crystal; symmetry; functional; result
CsScCdBr6; P312; DFT-LDA; unit cell volume (9 atoms) 320.9 Å³
TiTa2Co3; P-3; GGA-PBE; "cell volume 250.0 Å³; number of formula units Z 3"
AgGeSiP3; Cm; r2SCANh; conventional cell volume (Z = 2) 240.0 Å³
Zn3Ga2; P-3m1; r²SCAN; "cell volume V (Z = 1) 86.94 Å³; volume per atom 17.39 Å³"
TiTaCN; P31m; GGA-PBEsol; "conventional cell volume 133.5 Å³; number of formula units Z 3; volume per atom 11.13 Å³"
Yb2PdPt5; I4/mmm; PET-OMat-S (machine-learned potential); "unit cell volume 272.0 Å³; number of atoms in the cell 16; volume per atom 17.00 Å³"
Ba5SrTiO8; Immm; GGA-PBEsol; "conventional cell volume 572.4 Å³; number of formula units Z 2; volume per atom 19.08 Å³"
Na2CdF6; Fm-3m; HSE; "unit cell volume 512.7 Å³; number of atoms in the cell 36"
Hf2AuNi; Amm2; r2SCAN+rVV10; "conventional cell volume (Z = 2) 142.9 Å³; volume per atom 17.86 Å³"
SrCuI3; I-4m2; HSE; "unit cell volume 397.8 Å³; number of formula units Z 2; volume per atom 39.78 Å³"
NaCu2PSe4; I-42m; r²SCAN; cell volume V (16 atoms) 357.8 Å³
CsTi2F7; P4/mmm; r2SCAN+U; "cell volume 167.9 Å³; number of formula units Z 1"